We ran HSE06 on the point defect Au_{i} in ZrO2 glass (remark: this method missed its lab check; a learned potential made the glass) and found that its σ of the vertical level E − EV over sites, q = +3 → +2 is 0.42 eV, its σ of the vertical level E − EV over sites, q = +2 → +3 is 0.26 eV, its σ of the vertical level E − EV over sites, q = +2 → +1 is 0.39 eV, its σ of the vertical level E − EV over sites, q = +1 → +2 is 0.16 eV, its σ of the vertical level E − EV over sites, q = 0 → +1 is 0.22 eV and its σ of the vertical level E − EV over sites, q = 0 → -1 is 0.16 eV.
We ran HSE06 on the point defect Au_{Hf} in HfO2 glass (remark: this method missed its lab check; a learned potential made the glass) and found that its σ of the vertical level E − EV over sites, q = 0 → -1 is 0.53 eV, its σ of the vertical level E − EV over sites, q = -1 → -2 is 0.30 eV, its σ of the vertical level E − EV over sites, q = -2 → -1 is 0.43 eV, its σ of the vertical level E − EV over sites, q = -2 → -3 is 0.47 eV and its σ of the vertical level E − EV over sites, q = -3 → -2 is 0.39 eV.